First-principles data

Q: What does r2SCAN give for Ho4OsZn3 in Cmmm?
A: The mass density is 10.21 g/cm³, the E_hull (compound itself excluded from the hull) is -1 meV/atom and the electronic density of states at the Fermi level N(EF) is 0.53 per eV per atom.

Q: What does PBE give for Ta2Au in I4/mmm?
A: The mass density is 17.07 g/cm³, the E_hull (compound itself excluded from the hull) is 186 meV/atom, the crystal binding energy relative to isolated atoms is 6.38 eV/atom and the electronic density of states at the Fermi level N(EF) is 1.15 per eV per atom.

Q: What does r2SCAN+rVV10 give for rhombohedral Sc₂CCl₂ in R3̄m, no. 166?
A: The mass density is 3.19 g/cm³ and the crystal binding energy relative to isolated atoms is 5.63 eV/atom.

Task: estimate the r2SCAN+D4 result for orthorhombic hafnium nitride iodide (HfNI) in Cmcm, no. 63.
Answer: mass density 6.95 g/cm³ and E_hull (compound itself excluded from the hull) 8 meV/atom

Q: What does r2SCAN give for tetragonal LaMnNiSi₂ in I4̄m2, no. 119?
A: The mass density is 5.92 g/cm³, the E_hull (compound itself excluded from the hull) is 12 meV/atom, the crystal binding energy relative to isolated atoms is 4.92 eV/atom and the electronic density of states at the Fermi level N(EF) is 0.37 per eV per atom.

Task: estimate the r2SCAN result for trigonal LiMgCoAl₃ in P3m1, no. 156.
Answer: mass density 3.34 g/cm³, E_hull (compound itself excluded from the hull) 196 meV/atom, crystal binding energy relative to isolated atoms 3.22 eV/atom and electronic density of states at the Fermi level N(EF) 0.26 per eV per atom

Task: estimate the PBE result for tetragonal Ca₂MnAsCl₃ in P4/mmm, no. 123.
Answer: mass density 2.92 g/cm³, E_hull (compound itself excluded from the hull) 247 meV/atom and crystal binding energy relative to isolated atoms 3.67 eV/atom

Q: What does PBEsol give for CdTl2Te4 in I-4?
A: The mass density is 6.997 g/cm³, the mean nearest-neighbour (NN) spacing is 2.842 Å, the lattice parameter a is 6.212 Å, the lattice parameter c is 12.69 Å and the mean distance d_avg of the 4 nearest atoms from the Tl site is 2.885 Å.

Q: What does r2SCAN+rVV10 give for Zn2(PO4)(OH) in P-1?
A: The mass density is 4.23 g/cm³, the E_hull (compound itself excluded from the hull) is -20 meV/atom and the crystal binding energy relative to isolated atoms is 4.57 eV/atom.
Experiment gives it a density of 4.14 g/cm³ (tarbuttite).

Task: estimate the r2SCAN+U result for triclinic Li₁₀Ni₂₇Sn₃O₄₀ in P1, no. 1.
Answer: mass density 5.97 g/cm³ and E_hull (compound itself excluded from the hull) 47 meV/atom

Task: estimate the r2SCAN+rVV10 result for BaTe3 in P-421m.
Answer: mass density 6.16 g/cm³, E_hull (compound itself excluded from the hull) -10 meV/atom and crystal binding energy relative to isolated atoms 3.52 eV/atom

Task: estimate the r2SCAN result for SrPbUO6 in P21 (no spin).
Answer: mass density 7.18 g/cm³ and crystal binding energy relative to isolated atoms 5.54 eV/atom

Q: What does r2SCAN give for cubic Mn₇O₈(AsO₄) in F4̄3m, no. 216?
A: The mass density is 4.97 g/cm³, the E_hull (compound itself excluded from the hull) is 80 meV/atom, the crystal binding energy relative to isolated atoms is 4.87 eV/atom and the electronic density of states at the Fermi level N(EF) is 0.24 per eV per atom.

Q: What does PBE give for orthorhombic Th₂Rh₃Si₅ in Ibam, no. 72?
A: The mass density is 8.74 g/cm³, the E_hull (compound itself excluded from the hull) is -46 meV/atom, the crystal binding energy relative to isolated atoms is 6.26 eV/atom and the electronic density of states at the Fermi level N(EF) is 0.34 per eV per atom.

Task: estimate the r2SCAN+rVV10 result for trigonal ScInF₆ in P312, no. 149.
Answer: mass density 3.54 g/cm³, E_hull (compound itself excluded from the hull) 144 meV/atom and crystal binding energy relative to isolated atoms 4.93 eV/atom

Q: What does r2SCAN give for rhombohedral CsCuF₆ in R3̄, no. 148?
A: The mass density is 3.94 g/cm³, the E_hull (compound itself excluded from the hull) is 30 meV/atom and the crystal binding energy relative to isolated atoms is 2.88 eV/atom.